At the MS1 level, Cs2VI3F [Immm] (remark: another spin order may be lower) shows a magnetic moment of 3.00 μB per formula unit.

At the r2SCAN level, C1 Sc2 Si3 Zr3 [#193] shows a magnetic moment of 0.00 μB per formula unit.

According to r2SCAN, N3 Ta1 Ti2 [#164] has a magnetic moment of 0.00 μB per formula unit.

According to r2SCAN, Co1 N1 Na2 [#164] has a magnetic moment of 0.00 μB per formula unit.

According to r2SCAN+rVV10, Cu1 La4 Te3 [#13] has a magnetic moment of 0.53 μB per formula unit.

At the r2SCAN level, Li4CeP2 [R-3m] shows a magnetic moment of 1.45 μB per formula unit.

At the r2SCAN+rVV10 level, Ba2 H2 N1 Na1 [#166] shows a magnetic moment of 0.00 μB per formula unit.

At the r2SCAN+rVV10 level, As3 Se1 Y4 [#139] shows a magnetic moment of 0.00 μB per formula unit.